{"compound": "Pb₃Si₃N₈", "space_group": "R3", "method": "PET-OMat-S (machine-learned potential)", "conventional cell volume (hexagonal axes, Z = 3) [Å³]": 556.3}
{"compound": "SrY4Se5", "space_group": "R-3m", "method": "r2SCAN", "conventional cell volume (hexagonal axes, Z = 3) [Å³]": 750.3, "volume per atom [Å³]": 25.01}
{"compound": "Nb-V-W compound Nb₂V₃W₃", "space_group": "Cmmm", "method": "MACE-MPA-0 (machine-learned potential)", "volume of the conventional unit cell [Å³]": 251.9, "number of atoms in the cell": 16, "volume per atom [Å³]": 15.74}
{"compound": "Hg₃Te₂Br₂", "space_group": "I2₁3", "method": "r2SCAN+rVV10", "unit cell volume (28 atoms) [Å³]": 877.5}